Simulation summary

* Sc3Ag2Sn4 (C2/m): r²SCAN absorption of a small sphere in water (400 to 700 nm) 16 μm²/μm³, absorption of a small sphere in water (700 to 1350 nm) 5.1 μm²/μm³
* amorphous Ga2O3, F_O, averaged over sites: HSE06 (remark: this method failed its lab check; a learned potential made the glass; only 2 of 6 sites gave a value) transition level above valence band (+1/0) 4.34 eV, transition level below conduction band (+1/0) -0.51 eV, transition level above valence band (0/-1) 3.24 eV, transition level below conduction band (0/-1) 0.59 eV
* tin(IV) sulfide (I-42d): r²SCAN+rVV10 bulk modulus 19 GPa; vs expt.: SnS2 (P-3m1): bulk modulus 27.9 GPa
* CaSO3 (P21/m): r²SCAN elastic constant (C44) 16.1 GPa, elastic constant (C55) 38.4 GPa, elastic constant (C66) 35.5 GPa, elastic constant (C15) 13.1 GPa, elastic constant (C25) 4.9 GPa, elastic constant (C35) 23.8 GPa